Computed values

Ta-Pd-Pt compound TaPd2Pt5 in I4/mmm, tetragonal | r²SCAN | Ta 5d partial density of states at the Fermi level per eV per Ta atom 0.32 | Pd 4d partial density of states at the Fermi level per eV per Pd atom 1.03 | Pt 5d partial density of states at the Fermi level per eV per Pt atom 0.88
ordered YIn0.5Ga0.5 in P4/mmm, tetragonal | r²SCAN | Y 4d partial density of states at the Fermi level per eV per Y atom 0.68 | In 5s partial density of states at the Fermi level per eV per In atom 0.041 | In 5p partial density of states at the Fermi level per eV per In atom 0.24 | Ga 4s partial density of states at the Fermi level per eV per Ga atom 0.059 | Ga 4p partial density of states at the Fermi level per eV per Ga atom 0.18
Np2Ir3Zn in R-3m | r²SCAN | Np 6d partial density of states at the Fermi level per eV per Np atom 0.37 | Np 5f partial density of states at the Fermi level per eV per Np atom 0.86 | Ir 5d partial density of states at the Fermi level per eV per Ir atom 0.54 | Zn 3d partial density of states at the Fermi level per eV per Zn atom 0.018
Li-Pt-Ga compound LiPtGa2 in Fm-3m, cubic | r²SCAN | Pt 5d partial density of states at the Fermi level per eV per Pt atom 0.15 | Ga 4s partial density of states at the Fermi level per eV per Ga atom 0.041 | Ga 4p partial density of states at the Fermi level per eV per Ga atom 0.28
calcium palladium platinum boride (CaPdPt3B) in P6/mmm, hexagonal | r²SCAN | Ca 3d partial density of states at the Fermi level per eV per Ca atom 0.15 | Pd 4d partial density of states at the Fermi level per eV per Pd atom 0.46 | Pt 5d partial density of states at the Fermi level per eV per Pt atom 0.36 | B 2p partial density of states at the Fermi level per eV per B atom 0.22
CrMn2CuN in P-4m2 | r²SCAN | Cr 3d partial density of states at the Fermi level per eV per Cr atom 0.50 | Mn 3d partial density of states at the Fermi level per eV per Mn atom 0.35 | Cu 3d partial density of states at the Fermi level per eV per Cu atom 0.090 | N 2p partial density of states at the Fermi level per eV per N atom 0.044
Mn-Pd-Au compound MnPd15Au4 in P4/mmm, tetragonal | r²SCAN | Mn 3d partial density of states at the Fermi level per eV per Mn atom 0.12 | Pd 4d partial density of states at the Fermi level per eV per Pd atom 1.07 | Au 5d partial density of states at the Fermi level per eV per Au atom 0.16
yttrium nickel silicide (YNi2Si2) in P4/nmm, tetragonal | r²SCAN | Y 4d partial density of states at the Fermi level per eV per Y atom 0.61 | Ni 3d partial density of states at the Fermi level per eV per Ni atom 0.52 | Si 3p partial density of states at the Fermi level per eV per Si atom 0.32